Formula & Symmetry & Method & Result \\
\hline
SbSeI & R-3m & rev-vdW-DF2 & cell volume V (hexagonal axes) 588.8 Å³; number of atoms in the cell 18; volume per atom 32.71 Å³ \\
Eu$_2$Ir$_6$Rh$_6$P$_7$ & No. 147 & PBE+U & cell volume V (21 atoms) 315.2 Å³; volume per atom 15.01 Å³ \\
Ce3Ga3Ge2O10S3 & P-62c & DFT-PBE & cell volume V 673.3 Å³; number of formula units Z 2 \\
zinc-blende cadmium(II) sulfide & - & DFT-HSE06 & cell volume V (8 atoms) 204.0 Å³ \\
Na$_5$InGe$_2$ & No. 11 & DFT-r2SCAN & cell volume V 445.4 Å³; number of atoms in the cell 16 \\
BaSrGe2S6 & P-6m2 & MACE-MPA-0 (machine-learned potential) & cell volume V 237.0 Å³; number of formula units Z 1 \\
TiOBr & Pmmn & DFT-PBE & cell volume V (Z = 2) 125.0 Å³ \\
CaPr2Ni2 & P-6m2 & DFT-r2SCAN & cell volume V (5 atoms) 146.0 Å³ \\
B-gadolinium(III) oxide & - & DFT-PBEsol & cell volume V 424.7 Å³; number of atoms in the cell 30 \\
Ag$_4$InGaO$_8$ & No. 82 & MACE-MPA-0 (machine-learned potential) & cell volume V 338.0 Å³; number of formula units Z 2 \\
GeTe$_2$ (germanium ditelluride) & No. 72 & rev-vdW-DF2 & cell volume V (12 atoms) 394.6 Å³ \\
ZrPt$_4$Al$_3$ & No. 166 & DFT-r2SCAN & cell volume V (hexagonal axes, 24 atoms) 379.0 Å³ \\